First-principles data

According to vdW-DF-cx, Ca2Fe2O5 [Pnma] has a formation energy of -2.21 eV/atom. Experimentally, it has a formation enthalpy of -2124.2 kJ/mol (298 K).

At the r²SCAN+U level, FrTi3F9 [C2/m] shows a formation energy of -3.54 eV/atom.

At the r2SCAN meta-GGA level, Ag1 Cr1 Na1 O4 [I$\bar{4}$] shows a formation energy of -1.53 eV/atom.

According to r2SCAN meta-GGA, Nb2 O5 Si1 [P$\bar{1}$] has a formation energy of -2.68 eV/atom.

At the r²SCAN-L level, Nb2 S8 Sn1 V1 [Pmm2] (remark: doubtful: it includes the strain energy of another functional's geometry) shows a formation energy of -0.83 eV/atom.

At the r2SCAN meta-GGA level, β-Ag$_{3}$VO$_{4}$ shows a formation energy of -1.24 eV/atom.

At the r²SCAN+U level, a random alloy of GdTi0.5Mn0.5O3 [Pnma] shows a formation energy of -3.33 eV/atom.

At the HSE06+D3 level, O3 Pt1 Se1 [C2/m] shows a formation energy of -0.50 eV/atom.

According to DFT-LDA, In1 N2 Sc1 [R$\bar{3}$m] (remark: doubtful: it includes the strain energy of another functional's geometry) has a formation energy of -1.11 eV/atom.

According to r2SCAN meta-GGA, LaNi [Cmcm] has a formation energy of -0.26 eV/atom. Experiment gives it a formation enthalpy of -49.6 kJ/mol (CrB type).

At the r2SCAN meta-GGA level, B1 Bi3 O6 [Pnma] shows a formation energy of -1.56 eV/atom.

According to r2SCAN meta-GGA, N2 O11 Sr2 Ti6 [Cm] has a formation energy of -3.08 eV/atom.